DFT results

[DFT-r2SCAN] BiIn2Au2Sb (P-4m2), (001) plane strained biaxially by +3% (remark: without LO-TO splitting): highest Γ-point phonon frequency = 129 cm-1
[DFT-PBEsol] CsCl-type RhY (remark: without LO-TO splitting): highest Γ-point phonon frequency = 146 cm-1